Calculated properties

compound  symmetry  case  theory  remark  result
tetragonal CsBaP (cesium barium phosphide)  P4/nmm  -  DFT (PBEsol)  without LO-TO splitting  highest-frequency Γ mode without LO–TO splitting 202 cm^-1
PmUSn3  Immm  -  r2SCAN meta-GGA  -  ρ_calc 8.87 g/cm³; formation energy with respect to competing phases -1 meV per atom; DOS at the Fermi level 0.66 per eV per atom
monoclinic La-Y-Pd compound LaYPd  P2_1/c  -  r2SCAN meta-GGA  -  bulk modulus B_0 49 GPa
Ba3(PO4)2  R-3m  Y on Ba's site, site 3a at 0 0 0  r²SCAN with HSE06 band edges  -  (+1/0) defect level above the top of the valence band 5.84 eV; (+1/0) defect level below the bottom of the conduction band 1.16 eV; (0/-1) defect level above the top of the valence band 5.96 eV; (0/-1) defect level below the bottom of the conduction band 1.04 eV; (-1/-3) defect level above the top of the valence band 5.99 eV; (-1/-3) defect level below the bottom of the conduction band 1.01 eV
tetragonal Co-Pd-Pt compound Co2PdPt4  I4mm  -  PBEsol+DMFT  -  maximum long-time d-shell magnetic moment in the paramagnetic phase 1.716 μ_B; maximum equal-time d-shell moment 1.942 μ_B
Ca6Sb3P  P21/c  (10-1) surface, ending in Ca over Ca and Ca  r²SCAN+rVV10  -  E − E_VBM of occupied surface states 0.21 eV; mean in-plane tensile surface stress 0.1 N/m
rhombohedral Na2PbMnBr6 (sodium lead manganese bromide)  R3  -  r²SCAN+U+rVV10  -  avg. Bader vol. (Na) 9.5 Å^3; avg. Bader vol. (Pb) 25.4 Å^3; avg. Bader vol. (Mn) 12.6 Å^3; avg. Bader vol. (Br) 39.4 Å^3
tetragonal Rb2Na2SeTe  P4mm  -  r2SCAN meta-GGA  -  orientation-averaged phonon thermal conductivity at 300 K 1.133 W/m-K; lattice thermal conductivity κ_⊥ (normal to c) at 300 K 1.246 W/m-K; lattice thermal conductivity parallel to c (300 K) 0.909 W/m-K; average κ_L at 300 K (isotopically pure) 1.139 W/m-K
tetragonal Cu2ZnSnS4 (copper zinc tin sulfide)  P-42c  -  r2SCAN meta-GGA  -  highest longitudinal piezoelectric constant e 0.20 C/m2; maximum longitudinal piezoelectric strain constant 2.3 pC/N; max. shear d coefficient 4.6 pC/N; magnitude of the hydrostatic piezoelectric coefficient d_h 0.0 pC/N; maximum g_33 over all directions 21.5 mV m/N; highest thickness coupling coefficient k_t² 0.3 %
tetragonal BaSiAs2  I-42d  at T = 300 K  r²SCAN+rVV10  -  median phonon mean free path for heat conduction 12 nm; median group velocity of heat-carrying phonons 2.0 km/s; median phonon scattering time for heat-carrying modes 7.6 ps
hexagonal Mg-Ga compound Mg4Ga3  P6_3/m  -  r2SCAN meta-GGA  -  N(E_F) 0.37 per eV per atom
monoclinic Fe2NbBr8 (iron niobium bromide)  C2/m  -  HSE06 hybrid DFT  -  max. abs. magnetic moment per Fe atom (within atomic spheres) 3.51 μ_B; max. abs. magnetic moment per Nb atom (within atomic spheres) 0.77 μ_B
γ2-Mn5Al8  R3m  -  r2SCAN meta-GGA  -  ρ_calc 4.33 g/cm³; formation energy with respect to competing phases 107 meV per atom; cohesion energy 3.63 eV/atom; DOS at the Fermi level 0.41 per eV per atom
orthorhombic Ni-Pt-Cu compound Ni2Pt3Cu3  Immm  -  r2SCAN meta-GGA  -  maximum spin moment within an atomic sphere 0.85 μ_B
trigonal SbB3P2As2  P3m1  at the lattice parameters of AlB3P2As2  DFT (PBEsol)  without LO-TO splitting  highest-frequency Γ mode without LO–TO splitting 802 cm^-1
tetragonal Rb2FeCrF6 (rubidium iron chromium fluoride)  I4/mmm  -  r²SCAN+U  -  net magnetization 0.00 μB/atom
Rb2GaAlSn4  P21  temperature: 900, bands: hse06, carriers: electrons, doping: 19  phonons at Γ and the response to a field (r²SCAN)  -  DC dielectric constant specified in the AMSET settings 21.7; effective phonon energy for polar optical scattering 6 meV
grattarolaite (Fe3O3(PO4))  R3m  at T = 600 K  r²SCAN+U  -  median phonon mean free path for heat conduction 6.1 nm; median group velocity of heat-carrying phonons 3.2 km/s; median phonon scattering time for heat-carrying modes 1.9 ps
SiO2(01-11) [P3_221] grown on GeS(100) [Pnma]  -  -  r²SCAN+rVV10  -  shortest interfacial contact distance 1.82 Å
monoclinic Ga2SeS2  Cc  -  r²SCAN shifted to the HSE06 gap  -  refractive index for 589 nm light polarised at an angle of 9° to the a-axis 2.57; b-axis refractive index at 589 nm 2.62; RI at 589 nm (close to the ab-plane normal) 2.65
In6MoO12  R-3  -  r2SCAN meta-GGA  -  average on-site harmonic force constant for indium 252 N/m; average on-site harmonic force constant for molybdenum 456 N/m; average on-site harmonic force constant for oxygen 196 N/m
V2C  Pbcn  -  r2SCAN meta-GGA  -  ρλ product along the least favorable axis 27.3 ×10⁻¹⁶ Ω m²
monoclinic Nb2O5 (niobium(V) oxide)  C2/m  [001], [010] shear strain component = +1.5%  HSE06 hybrid DFT  -  average nearest-neighbor distance ⟨d_NN⟩ 1.843 Å; minimum first-shell distance around O 1.805 Å; largest O–ligand distance in the first coordination shell 1.898 Å
rhombohedral ordered Cd0.2Zn0.8Se  R3m  n-type conduction  HSE06 with spin–orbit coupling  -  Seebeck coefficient (1e+18 cm⁻³ doping, 300 K) -236 μV/K; Seebeck coefficient (1e+19 cm⁻³ doping, 300 K) -83 μV/K; Seebeck coefficient (1e+20 cm⁻³ doping, 300 K) -23 μV/K
La5AuTe4  I4/m  -  r²SCAN+rVV10  -  wavelength at the reflectance minimum 540 nm; dip reflectance 18 %
tetragonal Ag-Zn-In compound Ag12Zn3In  P4/mmm  -  r2SCAN meta-GGA  -  average interband ε₂ between 800 and 2500 nm 23
orthorhombic Rh-Ni compound Rh3Ni  Pmmm  (110) facet, 4.3 Å thick layer  HSE06 hybrid DFT  doubtful  net magnetization 1.25 μB/atom
monoclinic Sr-Pt-Ag compound SrPtAg  P2_1/c  -  r2SCAN meta-GGA  -  CIE L* 72; a* value 0.00; CIELAB b* 2; metric chroma C*_ab 2
K3TlBi2S6  C2/m  -  r²SCAN+rVV10  -  n-type DOS effective mass 1.6 m_e; conduction-band effective DOS at 300 K 4.9e+19 cm⁻³; spacing of the two lowest CBs 1.53 eV; m_h 2.0 m_e; valence-band density-of-states effective mass 10 m_e; VB effective density of states at 300 K 8.1e+20 cm⁻³
Pd6AuAl  Cmcm  (010) surface  RPBE  -  E_ad of H using RPBE -0.17 eV; ΔE_ads(OH) at the RPBE level 0.68 eV; difference in adsorption energy (H minus OH) calculated with the RPBE functional -0.85 eV
cubic (NH4)2ReCl6  Fm-3m  -  r²SCAN+rVV10  -  minimum N–H interatomic distance 1.03 Å; minimum Re–Cl interatomic distance 2.36 Å
trigonal Rb2NaRhH6 (rubidium sodium rhodium hydride)  P-3m1  at T = 300 K  r2SCAN meta-GGA  -  upper cut-off frequency enclosing 50% of the integrated spectral thermal conductivity κ(ω) 42 cm^-1; upper cut-off frequency enclosing 90% of the integrated spectral thermal conductivity κ(ω) 117 cm^-1